First-principles data

formula; functional; volume of the conventional unit cell [Å³]; number of atoms in the cell
alpha′-NaV2O5; r2SCAN+U; 194.7; 16